GaAl3Sb4 (P-43m) by r2SCAN and r2SCAN+rVV10 → ω_LO,max 341 cm^-1
KMgH3 (Pm-3m) by r2SCAN → ω_LO,max 1307 cm^-1
Al(SeO4)F (C2/c) by r2SCAN → ω_LO,max 1017 cm^-1
BaAlSi5O2N7 (P1) by r2SCAN → ω_LO,max 1186 cm^-1